Q: What does PBEsol with spin–orbit coupling give for fluorite protactinium dioxide?
A: The superconducting gap Δ is 0.025 meV, the London magnetic penetration depth is 81 nm, the coherence length is 1200 nm, the phonon-enhanced Sommerfeld coefficient is 10 mJ/(K² mol of formula units), the total density of states at EF (spin up + spin down) is 1.10 per eV per atom and the ħω_p is 2.8 eV.

Task: estimate the DFT-r2SCAN result for Zr5Rh3 (P63/mcm).
Answer: superconducting gap Δ 1.3 meV, superconducting gap spread 50 %, London magnetic penetration depth 100 nm, coherence length 19 nm, phonon-enhanced Sommerfeld coefficient 35 mJ/(K² mol of formula units) and total density of states at EF (spin up + spin down) 0.83 per eV per atom

Task: estimate the PBEsol with spin–orbit coupling result for orthorhombic Ti3W (No. 63).
Answer: superconducting gap Δ 3.2 meV, superconducting gap spread 22 %, London magnetic penetration depth 86 nm, coherence length 5.9 nm, phonon-enhanced Sommerfeld coefficient 37 mJ/(K² mol of formula units) and total density of states at EF (spin up + spin down) 1.59 per eV per atom

Q: What does DFT-r2SCAN give for rhombohedral CsGa7 (No. 166)?
A: The superconducting gap Δ is 0.22 meV, the superconducting gap spread is 55 %, the London magnetic penetration depth is 97 nm, the coherence length is 310 nm, the phonon-enhanced Sommerfeld coefficient is 6.3 mJ/(K² mol of formula units) and the total density of states at EF (spin up + spin down) is 0.21 per eV per atom.

Task: estimate the DFT-r2SCAN result for tetragonal Cu2As (No. 129).
Answer: superconducting gap Δ 0.047 meV, London magnetic penetration depth 37 nm, coherence length 2600 nm, phonon-enhanced Sommerfeld coefficient 3.2 mJ/(K² mol of formula units), total density of states at EF (spin up + spin down) 0.32 per eV per atom and ħω_p 6.3 eV

Q: What does DFT-r2SCAN give for A15 V3Sb (Pm-3n)?
A: The superconducting gap Δ is 0.19 meV, the superconducting gap spread is 66 %, the London magnetic penetration depth is 130 nm, the coherence length is 150 nm, the phonon-enhanced Sommerfeld coefficient is 6.4 mJ/(K² mol of formula units) and the total density of states at EF (spin up + spin down) is 0.46 per eV per atom.

Q: What does DFT-r2SCAN give for tetragonal Sc5SiS4 (No. 87)?
A: The superconducting gap Δ is 0.027 meV, the London magnetic penetration depth is 48 nm, the coherence length is 3600 nm, the phonon-enhanced Sommerfeld coefficient is 13 mJ/(K² mol of formula units), the total density of states at EF (spin up + spin down) is 0.41 per eV per atom and the ħω_p is 4.8 eV.

Q: What does DFT-PBEsol give for tetragonal Nb5Pd4As4 (No. 87)?
A: The superconducting gap Δ is 0.18 meV, the superconducting gap spread is 67 %, the London magnetic penetration depth is 97 nm, the coherence length is 210 nm, the phonon-enhanced Sommerfeld coefficient is 23 mJ/(K² mol of formula units) and the total density of states at EF (spin up + spin down) is 0.51 per eV per atom.

Task: estimate the DFT-r2SCAN result for hexagonal SnNbS2 (No. 194).
Answer: superconducting gap Δ 0.18 meV, superconducting gap spread 170 %, London magnetic penetration depth 57 nm, coherence length 570 nm, phonon-enhanced Sommerfeld coefficient 3.9 mJ/(K² mol of formula units) and total density of states at EF (spin up + spin down) 0.27 per eV per atom